Calculated properties

Crystal  Space group  Method  Result
Au1 Ca1 Cd1  Pnma, No. 62  r²SCAN  V/N 23.5 Å³/atom
Ag2 Au1 Se4 Si1  I-42m, No. 121  r2SCAN+rVV10  perceptual lightness L* 57; redness (a*) -6; b* value 0.00; chroma in the CIE L*a*b* colour space 6